First-principles data

At the DFT-PBEsol level, xenotime-type LuPO₄ shows a unit cell volume (24 atoms) of 274.8 Å³ and a volume per atom of 11.45 Å³.
According to r2SCAN+D3(BJ), BaCaBiTaO₆ (space group #146) has a unit cell volume (hexagonal axes) of 446.5 Å³ and a number of formula units Z of 3.
At the HSE06+D3 level, Cl (space group #217) shows a unit cell volume of 872.7 Å³ and a number of atoms in the cell of 16.
At the DFT-PBEsol level, MgMoRh₂ (space group #123) shows a unit cell volume of 58.06 Å³ and a number of formula units Z of 1.
According to DFT-r2SCAN, ScInSe₂ (space group #166) has a unit cell volume (hexagonal axes, Z = 3) of 306.0 Å³.
At the DFT-PBEsol level, Sr₂Rh (space group #225) shows a unit cell volume of 376.7 Å³, a number of formula units Z of 4 and a volume per atom of 31.39 Å³.
According to PET-MAD-S 1.6 (machine-learned potential), Al₄P₃N (space group #215) has a unit cell volume of 139.6 Å³ and a number of formula units Z of 1.
At the mBEEF level, Ca₂HgO₃ (space group #164) shows a unit cell volume (6 atoms) of 86.50 Å³.
According to r2SCAN+rVV10, Tl2Cu2SiSe4 (space group C2) has a unit cell volume of 409.0 Å³ and a number of formula units Z of 2.
At the DFT-PBE level, ScFe₂Ge₂ (space group #57) shows a unit cell volume (20 atoms) of 287.8 Å³.
According to r2SCAN+D3(BJ), RbBa₂TaO₅ (space group #71) has a unit cell volume of 316.7 Å³ and a number of atoms in the cell of 18.
At the DFT-PBEsol level, Sn2GeSi5 (space group Pmm2) shows a unit cell volume of 188.4 Å³ and a number of formula units Z of 1.
At the r2SCAN+rVV10 level, Fe₂AsPTe₂ (space group #2) shows a unit cell volume of 204.9 Å³ and a number of formula units Z of 2.
At the EAM (force field) level, L11 NiCu shows a unit cell volume (hexagonal axes, Z = 3) of 67.96 Å³.
At the HSE06+D3 level, Mg2Ga2Se4S (space group P-3m1) shows a unit cell volume of 194.7 Å³ and a number of atoms in the cell of 9.
According to DFT-PBEsol, Sc3AlB8 (space group P6/mmm) has a unit cell volume (Z = 1) of 113.3 Å³.
At the DFT-r2SCAN level, Y₃MnS₆ (space group #36) shows a unit cell volume of 916.4 Å³ and a number of atoms in the cell of 40.
According to DFT-r2SCAN, TlLa₆Hf₁₀Se₆S₂₀ (space group #12) has a unit cell volume of 2153 Å³, a number of formula units Z of 2 and a volume per atom of 25.04 Å³.
At the optB86b-vdW level, Li₂PtI₆ (space group #148) shows a unit cell volume (hexagonal axes) of 848.6 Å³, a number of formula units Z of 3 and a volume per atom of 31.43 Å³.
According to rigid-ion Morse (force field), SnGeSi2O8 (space group C2) has a unit cell volume of 469.2 Å³ and a number of atoms in the cell of 24.
According to DFT (LDA), Au₂In₂SnSb (space group #160) has a unit cell volume (hexagonal axes) of 432.9 Å³ and a number of formula units Z of 3.
According to PBE+U, Gd₂Pd₂Pb (space group #127) has a unit cell volume (10 atoms) of 235.3 Å³.
According to DFT-r2SCAN, Hf₃In₂B₄ (space group #164) has a unit cell volume (9 atoms) of 127.0 Å³.
At the optB88-vdW level, MoReSe4 (space group Cm) shows a unit cell volume (Z = 2) of 255.8 Å³.
According to DFT-r2SCAN, Lu₂Nb₄Ga₃C₃ (space group #63) has a unit cell volume of 744.5 Å³ and a number of atoms in the cell of 48.
At the PBEsol+D3(BJ) level, GaSn (space group #187) shows a unit cell volume (Z = 1) of 43.02 Å³.
At the DFT-r2SCAN level, Sr₃Sn₂ (space group #127) shows a unit cell volume (10 atoms) of 373.1 Å³.
At the DFT-PBEsol level, Sn₂SeS (space group #12) shows a unit cell volume of 199.6 Å³ and a number of formula units Z of 2.
At the LAK level, delta-TiH₂ shows a unit cell volume of 87.82 Å³ and a number of atoms in the cell of 12.
According to DFT-r2SCAN, Na₆MgH₈ (space group #225) has a unit cell volume (Z = 4) of 831.0 Å³.
According to PBE+U, FeMnVO6 (space group P42nm) has a unit cell volume (18 atoms) of 183.1 Å³ and a volume per atom of 10.17 Å³.
At the DFT (LDA) level, CaMgRh₄O₈ (space group #216) shows a unit cell volume (Z = 4) of 640.3 Å³ and a volume per atom of 11.43 Å³.